{"formula": "orthorhombic LiUTiS₄", "sg": "Imma, orthorhombic", "xc": "DFT (r2SCAN)", "Bader partial charge averaged over Li sites [e]": 0.90, "Bader partial charge averaged over U sites [e]": 2.09, "Bader partial charge averaged over Ti sites [e]": 1.75, "Bader partial charge averaged over S sites [e]": -1.18}
{"formula": "tetragonal BaCe₂FeS₅", "sg": "I4/mcm, tetragonal", "xc": "DFT (r2SCAN)", "Bader partial charge averaged over Ba sites [e]": 1.53, "Bader partial charge averaged over Ce sites [e]": 1.85, "Bader partial charge averaged over Fe sites [e]": 1.03, "Bader partial charge averaged over S sites [e]": -1.25}
{"formula": "orthorhombic Sr₆MgAg₂", "sg": "Immm, orthorhombic", "xc": "DFT (r2SCAN)", "Bader partial charge averaged over Sr sites [e]": 0.97, "Bader partial charge averaged over Mg sites [e]": -1.94, "Bader partial charge averaged over Ag sites [e]": -1.94}
{"formula": "orthorhombic Ti₇NiC₅", "sg": "Cmcm, orthorhombic", "xc": "DFT (r2SCAN)", "Bader partial charge averaged over Ti sites [e]": 1.62, "Bader partial charge averaged over Ni sites [e]": -1.76, "Bader partial charge averaged over C sites [e]": -1.91}